DFT results

1. cubic K2Pt(110)/rhombohedral B6P(10-11) heterojunction: r²SCAN+rVV10 with HSE06 band edges valence band offset ΔEv (positive if lower in B6P) 0.18 eV, conduction band offset ΔEc (positive if lower in B6P) -1.20 eV
2. tetragonal Ba3In2O6(001)/cubic MgSe(100) heterojunction: r²SCAN+rVV10 with HSE06 band edges valence band offset ΔEv (positive if lower in MgSe) -1.72 eV, conduction band offset ΔEc (positive if lower in MgSe) -2.14 eV
3. zinc-blende ZnTe(100)/tetragonal BaO2(001) heterojunction: r²SCAN+rVV10 with HSE06 band edges valence band offset ΔEv (positive if lower in BaO2) 1.95 eV, conduction band offset ΔEc (positive if lower in BaO2) 0.123 eV
4. trigonal CaCd2P2(0001)/orthorhombic Sb2S3(100) heterojunction: r²SCAN+rVV10 with HSE06 band edges valence band offset ΔEv (positive if lower in Sb2S3) 1.03 eV, conduction band offset ΔEc (positive if lower in Sb2S3) 0.86 eV
5. rhombohedral MgPdF6(01-12)/TiSi2-type RuAl2(001) heterojunction: r²SCAN+rVV10 with HSE06 band edges valence band offset ΔEv (positive if lower in RuAl2) -3.23 eV, conduction band offset ΔEc (positive if lower in RuAl2) 0.42 eV
6. tetragonal ZnSiAs2(110)/rhombohedral TlErS2(0001) heterojunction: r²SCAN+rVV10 with HSE06 band edges (remark: 4f levels left out) valence band offset ΔEv (positive if lower in TlErS2) -0.56 eV, conduction band offset ΔEc (positive if lower in TlErS2) -0.68 eV
7. trigonal MgCl2(0001)/cubic Na2Se(111) heterojunction: r²SCAN+rVV10 with HSE06 band edges valence band offset ΔEv (positive if lower in Na2Se) -4.61 eV, conduction band offset ΔEc (positive if lower in Na2Se) -0.555 eV
8. Pn-3m Cu2O(110) on Fd-3m CoCr2O4(110): r²SCAN+rVV10 with HSE06 band edges valence band offset ΔEv (positive if lower in CoCr2O4) 1.25 eV, conduction band offset ΔEc (positive if lower in CoCr2O4) -0.65 eV
9. cubic PbS(100)/tetragonal CdSnAs2(100) heterojunction: r²SCAN+rVV10 with HSE06 band edges valence band offset ΔEv (positive if lower in CdSnAs2) 0.72 eV
10. tetragonal AlInAs2(001) [zincblende (100)]/chalcopyrite MgGeP2(001) heterojunction: hybrid DFT (HSE06) (remark: not checked against measurements) valence band offset ΔEv (positive if lower in MgGeP2) 0.50 eV, conduction band offset ΔEc (positive if lower in MgGeP2) -0.17 eV
11. cubic In2O3(110)/antifluorite K2S(110) heterojunction: r²SCAN+rVV10 with HSE06 band edges valence band offset ΔEv (positive if lower in K2S) -1.06 eV, conduction band offset ΔEc (positive if lower in K2S) -1.81 eV
12. orthorhombic BeSiN2(010)/orthorhombic Si2CN4(100) heterojunction: r²SCAN+rVV10 with HSE06 band edges valence band offset ΔEv (positive if lower in Si2CN4) 0.492 eV, conduction band offset ΔEc (positive if lower in Si2CN4) 1.23 eV
13. P63/mmc InGaO3(10-12) on Fm-3m PbTe(100): r²SCAN+rVV10 with HSE06 band edges valence band offset ΔEv (positive if lower in PbTe) -3.66 eV, conduction band offset ΔEc (positive if lower in PbTe) -0.746 eV
14. tetragonal CuAlSe2(110)/tetragonal Si3Ge(112) [diamond structure (110)] heterojunction: r²SCAN+rVV10 (remark: not checked against measurements) valence band offset ΔEv (positive if lower in Si3Ge) -0.53 eV, conduction band offset ΔEc (positive if lower in Si3Ge) 0.53 eV
15. chalcopyrite ZnSnSb2(100)/γ-AgI(100) heterojunction, fit 2: r²SCAN+rVV10 with dielectric-dependent hybrid r²SCAN band edges (remark: not checked against measurements) valence band offset ΔEv (positive if lower in AgI) 2.02 eV, conduction band offset ΔEc (positive if lower in AgI) -0.62 eV
16. rhombohedral LiRhO2(0001)/rhombohedral CsICl2(01-12) heterojunction: r²SCAN+rVV10 with HSE06 band edges valence band offset ΔEv (positive if lower in CsICl2) 1.21 eV, conduction band offset ΔEc (positive if lower in CsICl2) 1.38 eV